Simulation summary

Within PET-OMat-S (machine-learned potential), RhNiP [F-43m] is found to have a lowest Γ-point phonon frequency excluding acoustic modes (imaginary reported as negative) of 232.0 1/cm.
Within r²SCAN+rVV10, RuPbTlCl6 [P-31c] is found to have a nearest-neighbour Ru–Cl distance of 2.37 Å, a nearest-neighbour Pb–Cl distance of 2.89 Å and a nearest-neighbour Tl–Cl distance of 3.11 Å.